Calculated properties

r2SCAN predicts that Ti4NiN2 [Cmcm, orthorhombic] has a mean Bader charge on titanium atoms of 1.41 e, a mean Bader charge on nickel atoms of -1.89 e and a mean Bader charge on nitrogen atoms of -1.88 e.